Calculations on TiPd5Ge (space group P4/mmm, tetragonal) with r2SCAN (remark: metallic, and in good metals electrons carry most of the heat) yield a κe (Wiedemann–Franz, 300 K) of 31 W m-1 K-1, a bulk-to-shear modulus ratio of 2.47, a longitudinal elastic wave velocity (vl) of 5.23 km/s, a vt of 2.68 km/s, an average acoustic velocity of 3.00 km/s, a Debye temperature TD of 359 K and a minimum phonon thermal conductivity of 0.95 W m-1 K-1.

Calculations on ZrNb2W (space group P4/mmm) with r2SCAN (remark: metallic, and in good metals electrons carry most of the heat) yield a Wiedemann–Franz estimate of the electron thermal conductivity in PBEsol at 300 K of 27 W m-1 K-1, a bulk-to-shear modulus ratio of 7.24, a longitudinal elastic wave velocity (vl) of 4.26 km/s, a vt of 1.46 km/s, an average acoustic velocity of 1.66 km/s, a Debye temperature TD of 186 K and a minimum phonon thermal conductivity of 0.57 W m-1 K-1.

With r2SCAN, we obtain for Sc3As2Se (space group Immm, orthorhombic) (remark: metallic, and in good metals electrons carry most of the heat) a κe (Wiedemann–Franz, 300 K) of 44 W m-1 K-1, a bulk-to-shear modulus ratio of 1.45, a longitudinal elastic wave velocity (vl) of 5.94 km/s, a vt of 3.57 km/s, an average acoustic velocity of 3.94 km/s, a Debye temperature TD of 429 K and a minimum phonon thermal conductivity of 0.97 W m-1 K-1.

Calculations on HfVB2 (space group Amm2) with r2SCAN (remark: metallic, and in good metals electrons carry most of the heat) yield a κe (Wiedemann–Franz, 300 K) of 45 W m-1 K-1, a bulk-to-shear modulus ratio of 1.20, a longitudinal elastic wave velocity (vl) of 6.98 km/s, a vt of 4.39 km/s, an average acoustic velocity of 4.83 km/s, a Debye temperature TD of 647 K and a minimum phonon thermal conductivity of 1.8 W m-1 K-1.

Calculations on Ta3MoCo2 (space group Fmm2, orthorhombic) with r2SCAN (remark: metallic, and in good metals electrons carry most of the heat) yield a κe (Wiedemann–Franz, 300 K) of 12 W m-1 K-1, a bulk-to-shear modulus ratio of 2.63, a longitudinal elastic wave velocity (vl) of 5.15 km/s, a vt of 2.59 km/s, an average acoustic velocity of 2.90 km/s, a Debye temperature TD of 351 K and a minimum phonon thermal conductivity of 0.95 W m-1 K-1.

Calculations on YRh2Si2 (space group I4/mmm, tetragonal) with r2SCAN (remark: metallic, and in good metals electrons carry most of the heat) yield a κe (Wiedemann–Franz, 300 K) of 39 W m-1 K-1, a bulk-to-shear modulus ratio of 1.72, a longitudinal elastic wave velocity (vl) of 6.39 km/s, a vt of 3.66 km/s, an average acoustic velocity of 4.07 km/s, a Debye temperature TD of 478 K and a minimum phonon thermal conductivity of 1.2 W m-1 K-1.

With r2SCAN, we obtain for Ti3Ta2C4 (space group C2/m) (remark: metallic, and in good metals electrons carry most of the heat) a κe (Wiedemann–Franz, 300 K) of 25 W m-1 K-1, a bulk-to-shear modulus ratio of 1.51, a longitudinal elastic wave velocity (vl) of 7.07 km/s, a vt of 4.19 km/s, an average acoustic velocity of 4.64 km/s, a Debye temperature TD of 611 K and a minimum phonon thermal conductivity of 1.7 W m-1 K-1.

With r2SCAN, we obtain for Sc2ZrAl (space group P4/mmm, tetragonal) (remark: metallic, and in good metals electrons carry most of the heat) a Wiedemann–Franz estimate of the electron thermal conductivity in PBEsol at 300 K of 16 W m-1 K-1, a bulk-to-shear modulus ratio of 1.61, a longitudinal elastic wave velocity (vl) of 5.98 km/s, a vt of 3.49 km/s, an average acoustic velocity of 3.87 km/s, a Debye temperature TD of 413 K and a minimum phonon thermal conductivity of 0.93 W m-1 K-1.

Calculations on Nb2W5 (space group R-3m) with r2SCAN (remark: metallic, and in good metals electrons carry most of the heat) yield a κe (Wiedemann–Franz, 300 K) of 160 W m-1 K-1, a bulk-to-shear modulus ratio of 2.30, a longitudinal elastic wave velocity (vl) of 5.21 km/s, a vt of 2.73 km/s, an average acoustic velocity of 3.06 km/s, a Debye temperature TD of 358 K and a minimum phonon thermal conductivity of 0.92 W m-1 K-1.

With r2SCAN, we obtain for MgMnGe (space group P4/nmm, tetragonal) (remark: metallic, and in good metals electrons carry most of the heat) a Wiedemann–Franz estimate of the electron thermal conductivity in PBEsol at 300 K of 8.2 W m-1 K-1, a bulk-to-shear modulus ratio of 1.48, a longitudinal elastic wave velocity (vl) of 5.18 km/s, a vt of 3.09 km/s, an average acoustic velocity of 3.42 km/s, a Debye temperature TD of 392 K and a minimum phonon thermal conductivity of 0.94 W m-1 K-1.

Calculations on Sr2ZnSn3 (space group P63/mmc, hexagonal) with r2SCAN (remark: metallic, and in good metals electrons carry most of the heat) yield an electronic thermal conductivity at 300 K from the Wiedemann–Franz law (PBEsol+SOC) of 8.5 W m-1 K-1, a bulk-to-shear modulus ratio of 1.47, a longitudinal elastic wave velocity (vl) of 3.79 km/s, a vt of 2.26 km/s, an average acoustic velocity of 2.51 km/s, a Debye temperature TD of 239 K and a minimum phonon thermal conductivity of 0.47 W m-1 K-1.

Calculations on HfCuSn (space group P63mc, hexagonal) with r2SCAN (remark: metallic, and in good metals electrons carry most of the heat) yield a κe (Wiedemann–Franz, 300 K) of 23 W m-1 K-1, a bulk-to-shear modulus ratio of 1.74, a longitudinal elastic wave velocity (vl) of 4.32 km/s, a vt of 2.46 km/s, an average acoustic velocity of 2.74 km/s, a Debye temperature TD of 309 K and a minimum phonon thermal conductivity of 0.74 W m-1 K-1.